Crystal & Space group & Method & Result \\
\hline
NbBaTl$_2$Br$_8$ & P2/m, monoclinic & r2SCAN+rVV10 & unit cell volume 424.6 Å³; number of formula units Z 1; volume per atom 35.38 Å³ \\
BiCdSe2I & C2/m & r2SCAN+rVV10 & unit cell volume (Z = 4) 582.4 Å³ \\
marcasite-type FeP2 & Pnnm & r2SCAN & unit cell volume (6 atoms) 75.30 Å³ \\
wurtzite mercury telluride & P6$_3$mc, hexagonal & PET-OMat-S (machine-learned potential) & unit cell volume (4 atoms) 148.1 Å³; volume per atom 37.02 Å³ \\
NaTaN2 & R-3m & r2SCAN+rVV10 & unit cell volume (hexagonal axes, Z = 3) 141.2 Å³ \\
Cd$_6$SSe$_4$Te & P3m1, trigonal & vdW-DF-C09 & unit cell volume 339.9 Å³; number of formula units Z 1 \\
ScTiP2 & R-3m & r2SCAN+D3(BJ) & unit cell volume (hexagonal axes) 199.7 Å³; number of formula units Z 3 \\
RuSi4P4 & P1 & MACE-MPA-0 (machine-learned potential) & unit cell volume (Z = 1) 151.0 Å³; volume per atom 16.77 Å³ \\